* CsBr₂Cl (space group P6₃/mmc): HSE06+D3 magnetic moment per formula unit 0.00 μB